Calculated properties

Q: What does r2SCAN give for IrAl6Si2 (P-62m)?
A: The modulus of rigidity is 66.3 GPa, the tensile modulus is 165 GPa, the Poisson's ratio σ is 0.25, the density is 4.75 g cm⁻³, the K is 108 GPa and the A^U is 0.10.

Task: estimate the r2SCAN result for ZrGa (Cmcm).
Answer: modulus of rigidity 78.6 GPa, tensile modulus 194 GPa, Poisson's ratio σ 0.24, density 6.95 g cm⁻³, K 122 GPa and A^U 0.82

Q: What does r2SCAN+rVV10 give for C₁₂H₁₀Dy₂O₁₆ (P1̄)?
A: The modulus of rigidity is 23.4 GPa, the tensile modulus is 60.6 GPa, the Poisson's ratio σ is 0.29, the density is 3.12 g cm⁻³, the K is 36.4 GPa and the A^U is 4.5.

Task: estimate the r2SCAN result for La₆Pd₆P₁₇ (I4̄3m).
Answer: modulus of rigidity 52.9 GPa, tensile modulus 135 GPa, Poisson's ratio σ 0.28, density 5.77 g cm⁻³, K 100 GPa and A^U 0.22